Calculations on tetragonal La₆CuAuGa₄ (I4/mmm) with HSE06 yield a volume of the unit cell (24 atoms) of 641.7 Å³.

Calculations on orthorhombic Sr₂GaSnTe₅ (Cmc2₁) with r²SCAN+rVV10 yield a unit cell volume of 1179 Å³ and a number of formula units Z of 4.

Calculations on orthorhombic Sb₂S₂Se (Immm) with r2SCAN yield a unit cell volume (Z = 2) of 271.1 Å³.

Calculations on CsPaS3 (Pnma) with r²SCAN+rVV10 yield a unit-cell volume of 621.8 Å³ and a number of atoms in the cell of 20.

Calculations on tetragonal CdIn₂O₄ (cadmium indate) (P-42m) with SevenNet-l3i5 (machine-learned potential) yield a volume of the conventional unit cell (7 atoms) of 127.4 Å³.

Calculations on tetragonal YTiNbIr₂ (I-4m2) with PBEsol yield a unit cell volume of 194.1 Å³, a number of formula units Z of 2 and a volume per atom of 19.41 Å³.

With PBE, we obtain for trigonal MoTa₂ (P-3m1) a unit cell volume of 52.15 Å³, a number of formula units Z of 1 and a volume per atom of 17.38 Å³.

Calculations on tetragonal CuBiO₂ (P4mm) with PBE yield a unit cell volume (Z = 1) of 61.54 Å³.

Calculations on trigonal BaLa₈CoSi₆O₂₆ (P3) with r2SCAN yield a unit cell volume of 579.6 Å³ and a number of formula units Z of 1.

With PET-OMAD-S (machine-learned potential), we obtain for orthorhombic Nb₃WCN₂ (Imm2) a unit cell volume of 162.5 Å³, a number of atoms in the cell of 14 and a volume per atom of 11.61 Å³.

With r2SCAN, we obtain for rock-salt titanium carbide (Fm-3m) a unit-cell volume of 81.06 Å³ and a number of formula units Z of 4.

Calculations on monoclinic Tl₂HgBr₄ (C2/m) with AM05 (remark: doubtful: it relaxed to a cell whose proportions differ from the given one's by over 8%) yield a unit cell volume of 470.5 Å³ and a number of formula units Z of 2.

With HSEsol, we obtain for orthorhombic Ca₂Mg₂Au₄AlGa (C222) a cell volume V of 417.2 Å³ and a number of formula units Z of 2.

Calculations on NaSr2Zr2TaN6 (C2/m) with HSE06 yield a unit cell volume of 325.7 Å³ and a number of formula units Z of 2.

With rev-vdW-DF2, we obtain for trigonal WB₂Se₃S (P3m1) a unit-cell volume (7 atoms) of 123.0 Å³.

Calculations on SnSTe (R-3m) with rVV10 yield a unit cell volume (hexagonal axes) of 497.8 Å³ and a number of formula units Z of 6.

With PET-OMat-S (machine-learned potential), we obtain for half-Heusler LuPtBi a unit cell volume of 295.9 Å³ and a number of atoms in the cell of 12.

With PBEsol, we obtain for trigonal Sr₂MgTe₃ (P-3m1) a unit-cell volume (Z = 1) of 194.4 Å³ and a volume per atom of 32.40 Å³.

Calculations on cubic Ag₂Zn₂F₇ (Fd-3m) with r2SCAN yield a cell volume V of 1116 Å³ and a number of formula units Z of 8.

With r2SCAN, we obtain for monoclinic Na₅Rh₂OsO₈ (C2/m) a cell volume V (Z = 2) of 351.0 Å³.

Calculations on Nb3W3Zn4 (Amm2) with PET-OMAD-S (machine-learned potential) yield a unit cell volume (Z = 2) of 303.0 Å³.

Calculations on orthorhombic Li₃MnN₂ (Ibam) with r2SCAN yield a volume of the unit cell (24 atoms) of 235.0 Å³ and a volume per atom of 9.790 Å³.

With r2SCAN, we obtain for triclinic Mg₂Ag₂Ga₂Se₃S₃ (P1) a volume of the unit cell of 283.4 Å³ and a number of formula units Z of 1.

Calculations on hexagonal LaAgZn (P-6m2) with RPBE yield a unit cell volume (Z = 1) of 74.76 Å³.

Calculations on tetragonal Fe₂Co₂Ni (I4mm) with r2SCAN yield a cell volume V (Z = 2) of 112.0 Å³.

With r²SCAN+D3(BJ), we obtain for zinc-blende cadmium sulfide a cell volume V of 200.9 Å³ and a number of formula units Z of 4.

With MS-B86bl, we obtain for AgGa2Ge (P4/mmm) a unit cell volume of 72.18 Å³ and a number of atoms in the cell of 4.

Calculations on trigonal MgTi₂Ir₃ (P-3m1) with r2SCAN yield a unit cell volume of 88.80 Å³, a number of formula units Z of 1 and a volume per atom of 14.80 Å³.

With PBEsol, we obtain for tetragonal YCoNiSi₂ (I-4m2) a conventional cell volume of 144.2 Å³ and a number of atoms in the cell of 10.

With PBEsol, we obtain for hexagonal Zr₂Ru₃Si (P6₃/mmc) a unit-cell volume (Z = 2) of 187.6 Å³.

Calculations on tetragonal SrGaSi (I4₁md) with r2SCAN yield a volume of the unit cell of 283.3 Å³ and a number of formula units Z of 4.

Calculations on monoclinic LiMo₂O₄ (P2₁/c) with r2SCAN yield a unit-cell volume (14 atoms) of 139.7 Å³ and a volume per atom of 9.980 Å³.